DFT (r2SCAN) run on Ba2(O2)F2 (space group C2/m) finished: energy above the ground-state hull = 43 meV/atom, cohesive energy per atom = 5.01 eV/atom, ρ_calc = 5.06 g/cm³
DFT (r2SCAN) run on rhombohedral Nb₃Fe₈Ga (space group No. 160) finished: net magnetic moment μ = 1.3 Bohr magnetons per atom
DFT (r2SCAN) run on tetragonal Pu₂Rh₂In (space group No. 127) finished: Pu atomic magnetic moment μ(Pu) = 4.63 μB, Rh atomic magnetic moment μ(Rh) = -0.26 μB
r2SCAN+rVV10 with HSE06 band edges run on Sr₂TiO₄(001)/SiS₂(010) junction finished: hole barrier from Sr₂TiO₄ into SiS₂ = 2.14 eV, electron barrier from SiS₂ into Sr₂TiO₄ = 1.80 eV
DFT (r2SCAN) run on orthorhombic-I ZrO2 (space group Pbca), neutral O vacancy, site 8c at 0.0 0.02 0.74, O-rich finished: formation energy before geometry optimization = 6.37 eV, variation of the total magnetic moment = 0.0 μB
hybrid DFT (HSE06) run on hexagonal Ba₃Mn₂O₃S₄ (space group No. 173) finished: maximum local spin moment = 4.085 μB
r2SCAN+U run on rhombohedral MgCrF₆ (space group No. 148) finished: saturation magnetization = 0.24 T
hybrid DFT (HSE06) run on Na2TiSb2S6 (space group C2/m) finished: computed direct band gap = 1.13 eV, computed Eg^SOC = 1.01 eV, computed lowest direct bandgap including spin-orbit interaction = 1.10 eV
DFT (r2SCAN) run on hexagonal K₃YSi₂O₇ (space group No. 194) finished: yttrium electric field gradient (Vzz) = -1.93 ×10²¹ V/m², EFG asymmetry (Y) = 0.00, silicon electric field gradient (Vzz) = 2.50 ×10²¹ V/m², EFG asymmetry (Si) = 0.00
r2SCAN+rVV10 run on TiP-type HfAs finished: atomic volume = 20 Å³ per atom
DFT (r2SCAN) run on orthorhombic Sc₅Hf₃ (space group No. 25) finished: single-crystal elastic constant C44 = 43.5 GPa, single-crystal elastic constant C55 = 38.9 GPa, single-crystal elastic constant C66 = 43.6 GPa
DFT (r2SCAN) run on cubic ZrPtCu₄ (space group No. 216) finished: interband part of Im ε(ω) at a photon energy of 3 eV = 18, interband part of Im ε(ω) at a photon energy of 5 eV = 9.5
hybrid DFT (HSE06) run on hexagonal KAcTe₂ (space group No. 194) finished: computed direct band gap = 2.82 eV, computed Eg^SOC = 2.22 eV, computed lowest direct bandgap including spin-orbit interaction = 2.56 eV
DFT (r2SCAN) run on monoclinic NiRh₂Se₄(100) (space group No. 12), top layer Ni, then 2 Se finished: work function φ = 4.3 eV
r2SCAN+rVV10 run on Im-3m Mo(110) on P63mc KSnAs(10-10) (remark: this method failed a lab check: work of separation) finished: interfacial work of separation = 2.12 J m-2
r2SCAN+rVV10 run on monoclinic FeNbS₅ (space group No. 11), absolute temperature 600 K (remark: metallic, and in good metals electrons carry most of the heat; the lattice part leaves out scattering by electrons, so may be too high) finished: intragranular κ_lat along the a axis (grain size 100 nm) = 0.78 W/(m K), single-grain lattice thermal conductivity κl (b axis, 100 nm grain) = 4.4 W/(m K), intragranular κ_lat along the c axis (grain size 100 nm) = 0.85 W/(m K)
DFT (r2SCAN) run on tetragonal BaRhIrGe₂ (space group No. 119) finished: worst-axis resistivity scaling figure of merit ρ0 × λ = 40.1 ×10⁻¹⁶ Ω m²
DFT (r2SCAN) run on Ca3Al4Si2 (space group C2/m) finished: D(EF) = 0.31 per eV per atom
DFT (LDA) run on tetragonal KLiZnTe₂ (space group No. 119) finished: modulus of rigidity (Hill average) = 14.14 GPa, modulus of elasticity (Hill average) = 36.83 GPa, single-crystal elastic constant C11 = 67.94 GPa, single-crystal elastic constant C12 = 11.76 GPa, single-crystal elastic constant C13 = 16.94 GPa
r2SCAN with HSE06 band edges run on monoclinic Be₂Sn₂As₃P (space group No. 5), Sn-site Cr finished: ε(0/−1) − Ev = 0.65 eV, Ec − ε(0/−1) = 0.71 eV, ε(−1/−2) − Ev = 1.29 eV, Ec − ε(−1/−2) = 0.07 eV
r2SCAN+U run on triclinic CuMn₂V₃(PO₄)₆ (space group No. 1) finished: B0 = 130 GPa
r2SCAN+rVV10 run on orthorhombic BaGdAgSeS₂ (space group No. 63), Gd-155 Mossbauer data finished: Gd isomer shift relative to the SmPd₃ source = 0.56 mm/s, Gd quadrupole interaction eQV_zz = 2.78 mm/s, gadolinium electric field gradient (Vzz) = 6.33 ×10²¹ V/m², EFG asymmetry (Gd) = 0.47
r2SCAN+rVV10 run on triclinic Ba₂GdGaS₅ (space group No. 2) finished: gadolinium electric field gradient (Vzz) = 6.02 ×10²¹ V/m², EFG asymmetry (Gd) = 0.40, size of the Gd NMR quadrupolar coupling CQ = 185 MHz, frequency of the uppermost Gd NQR line = 94.9 MHz, gallium electric field gradient (Vzz) = 4.40 ×10²¹ V/m², EFG asymmetry (Ga) = 0.93
r2SCAN+rVV10 run on tetragonal Mg₄MnSe₅ (space group No. 82), absolute temperature 300 K finished: κ_lat = 16 W/(m K), isotope-pure lattice thermal conductivity (LTC) = 17 W/(m K), polycrystalline lattice thermal conductivity (100 nm grain size) = 6.8 W/(m K), phonon thermal diffusivity Dph = 11 mm²/s, CV = 1.48 MJ/(m³ K), mode-heat-capacity-weighted average anharmonic linewidth as a percentage of frequency = 0.87